First-principles data

| Compound | Space group | System | Theory | Result |
|---|---|---|---|---|
| CoNiSb2 | P-3m1 | double counting: fixed, kelvin: 600 | PBEsol+DMFT at 600 K with a fixed double counting, paramagnetic | PM-state E_gap (DMFT) 0.0 eV; m*/m_DFT from DMFT 1.3; linear specific-heat coefficient γ (DMFT, per f.u.) 6.7 mJ/(mol K²); largest PM-state long-lived site magnetic moment along one axis calculated with DMFT 0.1 μB; largest instantaneous local magnetic moment along one axis from DMFT 1.34 μB |
| Ni2FeGe | Fm-3m | double counting: fixed, kelvin: 600 | PBEsol+DMFT at 600 K with a fixed double counting, paramagnetic | PM-state E_gap (DMFT) 0.0 eV; largest PM-state long-lived site magnetic moment along one axis calculated with DMFT 2.5 μB; largest instantaneous local magnetic moment along one axis from DMFT 2.68 μB |
| ScFe2Co3 | P6/mmm | double counting: fixed, kelvin: 600 | PBEsol+DMFT at 600 K with a fixed double counting, paramagnetic | PM-state E_gap (DMFT) 0.0 eV; largest PM-state long-lived site magnetic moment along one axis calculated with DMFT 1.8 μB; largest instantaneous local magnetic moment along one axis from DMFT 2.35 μB |
| MnCu4Sn | F-43m | - | PBEsol+DMFT at 600 K with a fixed double counting, paramagnetic | PM-state E_gap (DMFT) 0.0 eV; largest instantaneous local magnetic moment along one axis from DMFT 3.87 μB; largest PM-state long-lived site magnetic moment along one axis calculated with DMFT 3.8 μB |